Compound	Space group	Method	Curie Weiss temperature [K]
Zr3Co2Au3	P-62m	r²SCAN	150
MnHP<sub>2</sub>O<sub>7</sub>	P2<sub>1</sub>/c	r2SCAN+U	5.7